Calculated properties

NbPtSe2Te2, 2D form by WC (remark: doubtful) -> WF 4.47 eV
monoclinic Nb6O (space group C2/m), (110) facet, outermost layer Nb, subsurface Nb and Nb by r2SCAN -> WF 3.80 eV
L12 Co3Pt, (221) facet by r2SCAN -> WF 4.76 eV
cubic Sr4Ir6O19 (space group I23), (100) facet by PBEsol -> WF 4.91 eV
trigonal Fe2Al (space group P-3m1), (0001) facet, outermost layer half a plane of Al, subsurface Fe by r2SCAN -> WF 4.29 eV
C15 ZrCo2 (space group Fd-3m), (210) facet by r2SCAN -> WF 3.83 eV
AlB2-type YB2 (space group P6/mmm), (21-31) surface by r2SCAN -> WF 2.92 eV
Ta2Au (space group Fmmm), (001) surface by r2SCAN -> WF 4.04 eV
tetragonal ThNi2B2C (space group I4/mmm), (101) facet, outermost layer Th, subsurface Ni by r2SCAN -> WF 2.63 eV
cubic ZrCo4Zn (space group F-43m), (100) facet, outermost layer Zn, subsurface 2 Co by r2SCAN -> WF 4.51 eV
rhombohedral Nb2Be17 (space group R-3m), (01-12) facet, outermost layer 3 Be, subsurface 3 Be and NbBe3 by r2SCAN -> WF 4.42 eV
orthorhombic Rb2PtCd (space group Cmcm), (311) facet by r2SCAN -> WF 2.13 eV
cubic LiRuIn2 (space group Fm-3m), (100) facet by r²SCAN+rVV10 -> WF 3.55 eV
rhombohedral SrCa2LaAu4 (space group R-3m), (0001) facet, outermost layer half a plane of Au, subsurface Sr by r2SCAN -> WF 2.72 eV
monoclinic V5Te8 (space group C2/m), (20-1) facet, outermost layer Te, subsurface 2 Te, Te and V by r²SCAN+rVV10 -> WF 5.37 eV
tetragonal Zr4Zn2O (space group P4/mmm), (110) facet by r2SCAN -> WF 3.68 eV